{"compound": "orthorhombic TiPdSi2", "space_group": "Pmmm", "method": "AM05", "unit cell volume [Å³]": 55.06, "number of formula units Z": 1, "volume per atom [Å³]": 13.77}
{"compound": "rhombohedral Y2ScInN4", "space_group": "R-3m", "method": "PET-MAD-S 1.6+D3(BJ) (machine-learned potential)", "unit cell volume (hexagonal axes) [Å³]": 314.6, "number of formula units Z": 3}
{"compound": "tetragonal LaCo2B2N", "space_group": "I4/mmm", "method": "r2SCAN meta-GGA", "unit cell volume [Å³]": 132.2, "number of formula units Z": 2}
{"compound": "tetragonal Os2AgAu2Al3", "space_group": "P4mm", "method": "r2SCAN meta-GGA", "unit cell volume (8 atoms) [Å³]": 120.6}
{"compound": "orthorhombic NbMo2", "space_group": "Fmmm", "method": "PET-OMAD-S (machine-learned potential)", "unit cell volume (Z = 4) [Å³]": 191.7, "volume per atom [Å³]": 15.98}
{"compound": "rhombohedral HfTiC2", "space_group": "R-3m", "method": "PET-MAD-S 1.6 (machine-learned potential)", "unit cell volume (hexagonal axes) [Å³]": 136.4, "number of formula units Z": 3, "volume per atom [Å³]": 11.37}
{"compound": "Sc3RhRu2Ge3", "space_group": "Amm2", "method": "r2SCAN meta-GGA", "unit cell volume (Z = 2) [Å³]": 293.2}
{"compound": "cubic TiPtCuAl", "space_group": "F-43m", "method": "MACE-MPA-0 (machine-learned potential)", "unit cell volume (Z = 4) [Å³]": 233.0}
{"compound": "ZnGaAl2", "space_group": "P4/mmm", "method": "r2SCAN meta-GGA", "unit cell volume (Z = 1) [Å³]": 63.32}
{"compound": "ZrAgInAl", "space_group": "Pmmm", "method": "r2SCAN meta-GGA", "unit cell volume [Å³]": 76.88, "number of atoms in the cell": 4}
{"compound": "cubic Cs3AlF6", "method": "r2SCAN meta-GGA", "unit cell volume (Z = 4) [Å³]": 795.2}
{"compound": "TiAu4", "space_group": "I4/m", "method": "r2SCAN meta-GGA", "unit cell volume (10 atoms) [Å³]": 169.5}
{"compound": "monoclinic Sr3MoSe6", "space_group": "C2/m", "method": "r2SCAN meta-GGA", "unit cell volume [Å³]": 591.8, "number of atoms in the cell": 20}
{"compound": "monoclinic Ni2Sn3O8", "space_group": "C2", "method": "PBE+U", "unit cell volume [Å³]": 324.5, "number of atoms in the cell": 26}
{"compound": "tetragonal CoNi3", "space_group": "I4/mmm", "method": "EAM (force field)", "unit cell volume (16 atoms) [Å³]": 175.4}
{"compound": "orthorhombic InAl2As3", "space_group": "Imm2", "method": "PET-OMAD-S (machine-learned potential)", "unit cell volume (12 atoms) [Å³]": 294.1}
{"compound": "L21 HfPd2In", "method": "r2SCAN-L", "unit cell volume (16 atoms) [Å³]": 284.0}
{"compound": "LiC", "space_group": "P63/mmc", "method": "GGA-PBE", "unit cell volume (Z = 2) [Å³]": 47.03}
{"compound": "Hf2CrRe3", "space_group": "P63/mmc", "method": "GGA-PBE", "unit cell volume (12 atoms) [Å³]": 201.0}
{"compound": "Mn3Si", "space_group": "Pm-3n", "method": "HISS", "remark": "doubtful", "unit cell volume (8 atoms) [Å³]": 128.1}
{"compound": "rhombohedral PbSc2SnO6", "space_group": "R3", "method": "MACE-MPA-0 (machine-learned potential)", "unit cell volume (hexagonal axes) [Å³]": 404.6, "number of formula units Z": 3, "volume per atom [Å³]": 13.49}
{"compound": "trigonal RbGaVF6", "space_group": "P312", "method": "r2SCAN+U", "unit cell volume (Z = 1) [Å³]": 150.2}
{"compound": "rhombohedral NiCl3", "space_group": "R-3c", "method": "vdW-DF2", "unit cell volume (hexagonal axes, 24 atoms) [Å³]": 504.5}
{"compound": "Ba2PH", "space_group": "P4/nmm", "method": "GGA-PBEsol", "unit cell volume [Å³]": 210.1, "number of formula units Z": 2}